With r2SCAN+U, we obtain for PtNiPoO6 in No. 102 a unit cell volume (Z = 2) of 208.3 Å³ and a volume per atom of 11.57 Å³. Calculations on HgMg3S3Se in P3m1 with DFT (PBE) yield a unit cell volume of 198.9 Å³ and a number of atoms in the cell of 8. With rev-vdW-DF2, we obtain for BiPb2O2 in No. 14 a cell volume (Z = 4) of 502.0 Å³. With DFT (PBEsol), we obtain for Hg3CdH4Br4 in No. 1 a unit cell volume of 328.4 Å³, a number of atoms in the cell of 12 and a volume per atom of 27.37 Å³. With revPBE, we obtain for ZrHfO4 in No. 115 a volume of the conventional unit cell (6 atoms) of 69.97 Å³. With HSE06 hybrid DFT, we obtain for Pt3Ta in No. 221 a volume of the conventional unit cell (Z = 1) of 62.16 Å³ and a volume per atom of 15.54 Å³. With DFT-LDA, we obtain for FeUAs2 in No. 129 (remark: doubtful) a volume of the unit cell of 130.0 Å³ and a number of formula units Z of 2. With vdW-DF-cx, we obtain for PtTeO3 in No. 11 a conventional cell volume of 152.1 Å³ and a number of formula units Z of 2.